Simulation summary

r2SCAN run on Pd12Zn3In [P4/mmm] finished: energy above hull = 50 meV/atom, cohesive energy = 3.85 eV/atom, states at Fermi level = 0.95 per eV per atom, unenhanced Sommerfeld coefficient = 35.8 mJ/(mol K²), density = 11.07 g/cm³
r2SCAN run on calcium zinc phosphate (CaZn2(PO4)2) [P-1] finished: vibrational entropy (50 K) = 18 J/(mol K), vibrational entropy (100 K) = 66 J/(mol K), vibrational entropy (200 K) = 161 J/(mol K), vibrational entropy (298 K) = 239 J/(mol K), vibrational entropy (600 K) = 417 J/(mol K), vibrational entropy (1000 K) = 569 J/(mol K)